Calculated properties

We ran r2SCAN on AlInAu2Pd2Ti2 in #115 and found that its energy above hull is 60 meV/atom, its cohesive energy is 4.37 eV/atom, its states at Fermi level is 0.52 per eV per atom, its unenhanced Sommerfeld coefficient is 9.84 mJ/(mol K²), its density is 10.66 g/cm³ and its formation energy with spin-orbit coupling is -0.582 eV/atom. We ran r2SCAN on Ga3Au4CuY2 in #115 and found that its energy above hull is 54 meV/atom, its cohesive energy is 4.02 eV/atom, its states at Fermi level is 0.50 per eV per atom, its unenhanced Sommerfeld coefficient is 11.7 mJ/(mol K²), its density is 10.65 g/cm³ and its formation energy with spin-orbit coupling is -0.614 eV/atom. We ran r2SCAN on Ta3RuS6 in #182 and found that its energy above hull is 9 meV/atom, its cohesive energy is 5.93 eV/atom, its states at Fermi level is 0.36 per eV per atom, its unenhanced Sommerfeld coefficient is 8.4 mJ/(mol K²), its density is 8.10 g/cm³ and its formation energy with spin-orbit coupling is -1.137 eV/atom. We ran r2SCAN on IrMgAs in #62 and found that its energy above hull is 92 meV/atom, its cohesive energy is 4.37 eV/atom, its states at Fermi level is 0.32 per eV per atom, its unenhanced Sommerfeld coefficient is 2.28 mJ/(mol K²), its density is 9.84 g/cm³ and its formation energy with spin-orbit coupling is -0.458 eV/atom. We ran r2SCAN on SnPtPd4 in #65 and found that its energy above hull is 33 meV/atom, its cohesive energy is 4.54 eV/atom, its states at Fermi level is 0.57 per eV per atom, its unenhanced Sommerfeld coefficient is 8.10 mJ/(mol K²), its density is 13.03 g/cm³ and its formation energy with spin-orbit coupling is -0.308 eV/atom. When Zn2Rh3V in #123 is calculated with r2SCAN, the energy above hull is 38 meV/atom, the cohesive energy is 4.48 eV/atom, the states at Fermi level is 0.42 per eV per atom, the unenhanced Sommerfeld coefficient is 6.00 mJ/(mol K²) and the density is 10.12 g/cm³. We ran r2SCAN on Y2MnNi3P4 in P-4m2 and found that its energy above hull is 87 meV/atom, its cohesive energy is 4.92 eV/atom, its states at Fermi level is 0.32 per eV per atom, its unenhanced Sommerfeld coefficient is 7.6 mJ/(mol K²) and its density is 6.03 g/cm³. We ran r2SCAN on Ga5Pt3Sr2 in #72 and found that its energy above hull is 0.0 meV/atom, its cohesive energy is 4.34 eV/atom, its states at Fermi level is 0.35 per eV per atom, its unenhanced Sommerfeld coefficient is 8.2 mJ/(mol K²), its density is 9.37 g/cm³ and its formation energy with spin-orbit coupling is -0.840 eV/atom. When SnSr in #63 is calculated with r2SCAN, the energy above hull is 14 meV/atom, the cohesive energy is 3.31 eV/atom, the states at Fermi level is 0.38 per eV per atom, the unenhanced Sommerfeld coefficient is 1.82 mJ/(mol K²), the density is 4.91 g/cm³ and the formation energy with spin-orbit coupling is -0.783 eV/atom. Measurements on SnSr (CrB type, Cmcm) find a density of 5.02 g/cm³ (X-ray diffraction). When Zn2Pd4HfMg in #123 is calculated with r2SCAN, the energy above hull is 14 meV/atom, the cohesive energy is 4.10 eV/atom, the states at Fermi level is 0.43 per eV per atom, the unenhanced Sommerfeld coefficient is 8.08 mJ/(mol K²), the density is 10.24 g/cm³ and the formation energy with spin-orbit coupling is -0.670 eV/atom. We ran r2SCAN on Cu2Zr3 in #123 and found that its energy above hull is 49 meV/atom, its cohesive energy is 5.07 eV/atom, its states at Fermi level is 0.64 per eV per atom, its unenhanced Sommerfeld coefficient is 7.55 mJ/(mol K²) and its density is 7.18 g/cm³. When CuMn3Ti4 in #123 is calculated with r2SCAN, the energy above hull is 9 meV/atom, the cohesive energy is 4.16 eV/atom, the states at Fermi level is 0.84 per eV per atom, the unenhanced Sommerfeld coefficient is 15.84 mJ/(mol K²) and the density is 6.32 g/cm³. When Zn6La2Sr in #191 is calculated with r2SCAN, the energy above hull is 28 meV/atom, the cohesive energy is 2.37 eV/atom, the states at Fermi level is 0.87 per eV per atom, the unenhanced Sommerfeld coefficient is 18.45 mJ/(mol K²) and the density is 6.00 g/cm³. We ran r2SCAN on La7Rh17P12 in C2/m and found that its energy above hull is 0.0 meV/atom, its cohesive energy is 5.68 eV/atom, its states at Fermi level is 0.40 per eV per atom, its unenhanced Sommerfeld coefficient is 34.2 mJ/(mol K²) and its density is 8.51 g/cm³. When Pd12Zr3Sc in #123 is calculated with r2SCAN, the energy above hull is 0.0 meV/atom, the cohesive energy is 5.26 eV/atom, the states at Fermi level is 0.09 per eV per atom, the unenhanced Sommerfeld coefficient is 3.2 mJ/(mol K²) and the density is 10.42 g/cm³. When AuPt4La2Sb3 in #115 is calculated with r2SCAN, the energy above hull is 29 meV/atom, the cohesive energy is 5.09 eV/atom, the states at Fermi level is 0.39 per eV per atom, the unenhanced Sommerfeld coefficient is 9.2 mJ/(mol K²), the density is 11.98 g/cm³ and the formation energy with spin-orbit coupling is -0.900 eV/atom. When Zn4Pt5Hf in #123 is calculated with r2SCAN, the energy above hull is 77 meV/atom, the cohesive energy is 4.76 eV/atom, the states at Fermi level is 0.39 per eV per atom, the unenhanced Sommerfeld coefficient is 9.1 mJ/(mol K²), the density is 15.76 g/cm³ and the formation energy with spin-orbit coupling is -0.669 eV/atom. When Cu3Rh in #65 is calculated with r2SCAN, the energy above hull is 31 meV/atom, the cohesive energy is 4.25 eV/atom, the states at Fermi level is 0.67 per eV per atom, the unenhanced Sommerfeld coefficient is 6.32 mJ/(mol K²) and the density is 10.01 g/cm³. We ran r²SCAN+rVV10 on Th6PSe3S2 in C2/m and found that its energy above hull is 0.0 meV/atom, its cohesive energy is 6.54 eV/atom, its states at Fermi level is 0.59 per eV per atom, its unenhanced Sommerfeld coefficient is 16.8 mJ/(mol K²), its density is 9.58 g/cm³ and its formation energy with spin-orbit coupling is -1.865 eV/atom. When RhNi2Ge in #4 is calculated with r2SCAN, the energy above hull is 71 meV/atom, the cohesive energy is 4.90 eV/atom, the states at Fermi level is 0.83 per eV per atom, the unenhanced Sommerfeld coefficient is 7.84 mJ/(mol K²) and the density is 10.06 g/cm³. When Y2ScZrSb2 in Immm is calculated with r²SCAN+rVV10, the energy above hull is 27 meV/atom, the cohesive energy is 5.05 eV/atom, the states at Fermi level is 0.76 per eV per atom, the unenhanced Sommerfeld coefficient is 10.80 mJ/(mol K²), the density is 6.05 g/cm³ and the formation energy with spin-orbit coupling is -0.974 eV/atom. When Pt3La2 in #43 is calculated with r2SCAN, the energy above hull is 47 meV/atom, the cohesive energy is 6.14 eV/atom, the states at Fermi level is 0.44 per eV per atom, the unenhanced Sommerfeld coefficient is 5.25 mJ/(mol K²), the density is 12.8 g/cm³ and the formation energy with spin-orbit coupling is -1.126 eV/atom. We ran r2SCAN on ZnCo2Ta in #225 and found that its energy above hull is 0.0 meV/atom, its cohesive energy is 4.94 eV/atom, its states at Fermi level is 0.27 per eV per atom, its unenhanced Sommerfeld coefficient is 2.56 mJ/(mol K²), its density is 11.76 g/cm³ and its formation energy with spin-orbit coupling is -0.218 eV/atom. We ran r²SCAN+U on V3F10 in #51 and found that its energy above hull is 55 meV/atom, its states at Fermi level is 0.26 per eV per atom, its unenhanced Sommerfeld coefficient is 7.9 mJ/(mol K²) and its density is 3.39 g/cm³.